According to r2SCAN, Cs4Pb2CoMnF12 (No. 5) has an energy of the lowest non-altermagnetic order relative to the lowest altermagnetic order of 1.3 meV per magnetic atom, an avg. altermagnetic splitting ΔE_avg of 0.014 eV and a maximum altermagnetic splitting ΔE_max of 0.25 eV.
At the r2SCAN level, Pr2Co2In (I41/amd) shows an energy of the lowest non-altermagnetic order relative to the lowest altermagnetic order of -14.9 meV per magnetic atom.